| compound | space group | method | wavelength (dip in reflectance) [nm] | reflectance (dip in reflectance) [%] |
|---|---|---|---|---|
| CaPt2Si | P6_222 | r²SCAN | 580 | 39 |